Formula  Space group  Case  Theory  Remark  Result
orthorhombic HgAgSr2  Amm2  -  HSE06  -  near-Fermi-level density of states (DOS, window half-width ≈ 0.2 eV) 0.592 states/eV per atom; Fermi velocity averaged over the Fermi surface 5.169 10⁵ m/s; Voigt–Reuss–Hill shear modulus 11.28 GPa; E_VRH 29.64 GPa; VRH Poisson's ratio 0.314; polycrystalline longitudinal sound velocity 2.645 km s⁻¹
tetragonal Ga4Fe5Mn  P4/mmm  +1.12% shear strain between [100] and [001]  OFR2  -  near-Fermi-level density of states (DOS, window half-width ≈ 0.2 eV) 1.077 states/eV per atom; spin polarization near the Fermi level -33.17 %; maximum spin magnetic moment on a single atom 2.354 μB
monoclinic ordered W0.5Mo0.5Ni  Pm  -  AM05  -  near-Fermi-level density of states (DOS, window half-width ≈ 0.2 eV) 0.902 states/eV per atom
Ca2Pd2Bi  P4/mbm  (100) surface, 11.6 Å film  r²SCAN  doubtful  near-Fermi-level density of states (DOS, window half-width ≈ 0.2 eV) 0.373 states/eV per atom
RhAgNiAl5  P3m1  at 4 GPa  mBEEF  -  near-Fermi-level density of states (DOS, window half-width ≈ 0.2 eV) 0.216 states/eV per atom
hexagonal ZnTa4GeC2  P-6m2  -  TM  -  near-Fermi-level density of states (DOS, window half-width ≈ 0.2 eV) 0.424 states/eV per atom
tetragonal AlPt5Ge  P4/mmm  -  LDA (VWN)  -  near-Fermi-level density of states (DOS, window half-width ≈ 0.2 eV) 0.469 states/eV per atom
HfTiV2N4  R3m  -  r2SCAN+SOC  -  near-Fermi-level density of states (DOS, window half-width ≈ 0.2 eV) 0.566 states/eV per atom
cubic AlYLaMg  F-43m  -  LDA  -  near-Fermi-level density of states (DOS, window half-width ≈ 0.2 eV) 0.709 states/eV per atom; Fermi velocity averaged over the Fermi surface 2.682 10⁵ m/s; Voigt–Reuss–Hill shear modulus 32.40 GPa; E_VRH 80.94 GPa; C11 73.83 GPa; C12 43.75 GPa
SnGe3  P-4m2  +1% biaxial strain in the (001) plane  PBEsol  -  near-Fermi-level density of states (DOS, window half-width ≈ 0.2 eV) 0.067 states/eV per atom; strain energy per atom 1.465 meV/atom; average in-plane stress (σxx + σyy)/2 (tensile > 0) 0.946 GPa
hexagonal NiTiGe  P-62m  -  LDA  -  near-Fermi-level density of states (DOS, window half-width ≈ 0.2 eV) 0.684 states/eV per atom
In2Se  C2/m  -  PBEsol  -  near-Fermi-level density of states (DOS, window half-width ≈ 0.2 eV) 0.228 states/eV per atom